When cubic Laves phase CePt₂ is calculated with r2SCAN meta-GGA, the ε″ (interband, 0.5 eV) is 95, the ε″ (interband, 0.75 eV) is 66, the ε″ (interband, 1 eV) is 45, the ε″ (interband, 1.25 eV) is 38, the ε″ (interband, 1.5 eV) is 37 and the ε″ (interband, 2 eV) is 23. When TaRu2Zn (Fm-3m) is calculated with r2SCAN meta-GGA, the ε″ (interband, 0.5 eV) is 76, the ε″ (interband, 0.75 eV) is 7.5, the ε″ (interband, 1 eV) is 5.5, the ε″ (interband, 1.25 eV) is 7.9, the ε″ (interband, 1.5 eV) is 13 and the ε″ (interband, 2 eV) is 22. When MgTa3S6 (P6322) is calculated with r2SCAN meta-GGA, the ε″ (interband, 3 eV) is 9.5 and the ε″ (interband, 5 eV) is 8.0. When HfVCr (Imma) is calculated with r2SCAN meta-GGA, the ε″ (interband, 0.5 eV) is 69, the ε″ (interband, 0.75 eV) is 37, the ε″ (interband, 1 eV) is 33, the ε″ (interband, 1.25 eV) is 39, the ε″ (interband, 1.5 eV) is 39 and the ε″ (interband, 2 eV) is 31.